Computed values

Task: estimate the PBEsol+DMFT result for VSb3N5 (Cm).
Answer: electronic heat capacity coefficient γ 5.598 mJ/(mol K²)

Task: estimate the PBEsol+DMFT result for CoPtSi (#216).
Answer: electronic heat capacity coefficient γ 4.296 mJ/(mol K²)

Task: estimate the PBEsol+DMFT result for Ta3Mo4 (R3m).
Answer: electronic heat capacity coefficient γ 8.365 mJ/(mol K²)

Q: What does PBEsol+DMFT give for V8Cd (#139)?
A: The electronic heat capacity coefficient γ is 38.421 mJ/(mol K²).

Task: estimate the PBEsol+DMFT result for MoPt3 (#123).
Answer: electronic heat capacity coefficient γ 7.944 mJ/(mol K²)

Q: What does PBEsol+DMFT give for Co8N (#225)?
A: The electronic heat capacity coefficient γ is 132.39 mJ/(mol K²).

Q: What does PBEsol+DMFT give for FeRh2Al8 (#71) (remark: not the ground state)?
A: The electronic heat capacity coefficient γ is 17.18 mJ/(mol K²).

Q: What does PBEsol+DMFT give for TaCoCu4 (#216)?
A: The electronic heat capacity coefficient γ is 4.746 mJ/(mol K²).